First-principles data

Crystal  Space group  Functional  Result
Ca2PbVCl8  P2/m, no. 10  r²SCAN+U+rVV10  dNN(V–Cl) 2.51 Å; dNN(Ca–Cl) 2.73 Å; dNN(Pb–Cl) 2.83 Å
PdSi  P4/nmm, no. 129  r2SCAN  dNN(Pd–Si) 2.45 Å
Ba8Ni2Au  C2/m, no. 12  r2SCAN  dNN(Ba–Ni) 2.99 Å; dNN(Ba–Au) 3.18 Å
Au12In5Si2  C2/m, no. 12  r2SCAN  dNN(Au–Si) 2.56 Å; dNN(Au–In) 2.79 Å